First-principles data

Calculations on Ni3As2Te2 in C2/m with PBEsol yield a unit-cell volume of 240.0 Å³, a number of formula units Z of 2 and a volume per atom of 17.14 Å³.
Calculations on NaCo(CO3)2 in P-31c, No. 163 with r2SCAN yield a volume of the unit cell of 194.2 Å³ and a number of formula units Z of 2.
Calculations on Y2PdInSn4 in P4/mmm with PET-OMAD-S (machine-learned potential) yield a conventional cell volume of 182.8 Å³ and a number of atoms in the cell of 8.
Calculations on Mg2HfTiO6 in Fm-3m, No. 225 with SevenNet-0 (machine-learned potential) yield a unit cell volume of 494.6 Å³ and a number of formula units Z of 4.
With r2SCAN, we obtain for full-Heusler Co2CrGa a unit cell volume (Z = 4) of 182.6 Å³.
With r2SCAN, we obtain for SrRh6GeSb3 in P-6m2, No. 187 a cell volume of 194.5 Å³ and a number of formula units Z of 1.
With r²SCAN+rVV10, we obtain for MoSe4I in P-1 a conventional cell volume of 330.6 Å³ and a number of atoms in the cell of 12.
With PBEsol, we obtain for Fe2Rh2Pd3 in R3m, No. 160 a cell volume (hexagonal axes, Z = 3) of 283.5 Å³.